We ran r2SCAN meta-GGA on TaTiB3 (No. 63) and found that its absorption cross section per unit volume of a small sphere in water from 400 to 700 nm is 13 μm²/μm³ and its absorption cross section per unit volume of a small sphere in water from 700 to 1350 nm is 4.8 μm²/μm³.
When Pt4PdLa (No. 187) is calculated with r2SCAN meta-GGA, the absorption cross section per unit volume of a small sphere in water from 400 to 700 nm is 14 μm²/μm³ and the absorption cross section per unit volume of a small sphere in water from 700 to 1350 nm is 4.1 μm²/μm³.
We ran r2SCAN meta-GGA on MoP (No. 187) and found that its absorption cross section per unit volume of a small sphere in water from 400 to 700 nm is 9.6 μm²/μm³ and its absorption cross section per unit volume of a small sphere in water from 700 to 1350 nm is 7.8 μm²/μm³.
We ran r²SCAN+U on RhMnSr2O6 (No. 87) and found that its absorption cross section per unit volume of a small sphere in water from 400 to 700 nm is 19 μm²/μm³ and its absorption cross section per unit volume of a small sphere in water from 700 to 1350 nm is 11 μm²/μm³.